First-principles data

[DFT (PBEsol)] rhombohedral B5AsSb4 (R3m): unit cell volume (hexagonal axes) = 512.5 Å³, number of formula units Z = 3
[DFT (PBE)] orthorhombic AgAlSeS (I212121): cell volume V = 373.6 Å³, number of atoms in the cell = 16
[r2SCAN meta-GGA] orthorhombic KCaI3 (Cmcm): unit cell volume = 814.6 Å³, number of formula units Z = 4
[DFT-LDA] PdP2 (C2/c): cell volume V (Z = 4) = 192.7 Å³
[r2SCAN meta-GGA] orthorhombic Ta2VCN2 (Ama2): volume of the conventional unit cell (24 atoms) = 262.1 Å³
[DFT (PBEsol)] Pb2FeNbO6 (P4/mmm): volume of the conventional unit cell = 123.7 Å³, number of atoms in the cell = 10, volume per atom = 12.37 Å³
[MACE-MPA-0 (a learned potential that was trained on PBE), at its own relaxed structure and not DFT's] antifluorite Be2C: cell volume V = 77.64 Å³, number of atoms in the cell = 12, volume per atom = 6.470 Å³
[r2SCAN meta-GGA] rhombohedral Au3HfTa3O11 (R-3c): cell volume (hexagonal axes, Z = 6) = 1354 Å³, volume per atom = 12.54 Å³
[r2SCAN meta-GGA] CrAsO4 (I-4): unit cell volume = 192.4 Å³, number of formula units Z = 2
[rMS-RPBEl] cubic ZnPdP (F-43m): unit cell volume = 189.0 Å³, number of atoms in the cell = 12, volume per atom = 15.75 Å³
[DFT (PBEsol)] tetragonal Rh5AgP (P4/mmm): volume of the conventional unit cell (Z = 1) = 99.76 Å³
[PET-OMat-S (machine-learned potential)] trigonal HfV3Ga2C2 (P3m1): unit cell volume = 105.1 Å³, number of formula units Z = 1, volume per atom = 13.14 Å³
[MACE-MPA-0+D3(BJ) (machine-learned potential)] monoclinic ordered SnS0.4Se1.6 (C2/m): conventional cell volume (30 atoms) = 748.7 Å³
[DFT (PBEsol)] tetragonal La2ScGaO6 (P4/mmm): unit cell volume = 123.3 Å³, number of atoms in the cell = 10
[MACE-MPA-0 (machine-learned potential)] Mg2La3In (Cmmm): unit cell volume = 371.6 Å³, number of formula units Z = 2
[r2SCAN meta-GGA] triclinic Li2GdScNb20O32 (P1): volume of the unit cell (56 atoms) = 723.5 Å³
[PET-OMat-S (machine-learned potential)] β-Si3N4 (P63/m): volume of the unit cell (Z = 2) = 148.6 Å³, volume per atom = 10.62 Å³
[r2SCAN meta-GGA] orthorhombic CoPd5Sb3 (Amm2): unit cell volume (18 atoms) = 307.6 Å³
[PET-MAD-S 1.6 (machine-learned potential)] orthorhombic ZrTa7Si8 (Pmmm): conventional cell volume (16 atoms) = 256.0 Å³
[PET-OMAD-S+D3(BJ) (machine-learned potential)] CsKCaH4 (I4mm): volume of the conventional unit cell (Z = 2) = 274.4 Å³
[r2SCAN meta-GGA] Na4HgO3 (C2/m): conventional cell volume (16 atoms) = 264.6 Å³
[DFT (PBEsol)] VTaC2 (P-6m2): volume of the conventional unit cell (Z = 1) = 46.93 Å³, volume per atom = 11.73 Å³
[DFT (PBEsol)] rhombohedral RbIF6 (R-3m): conventional cell volume (hexagonal axes, 24 atoms) = 456.1 Å³
[vdW-DF-cx] orthorhombic CsErZnSe3 (Cmcm): cell volume = 691.4 Å³, number of formula units Z = 4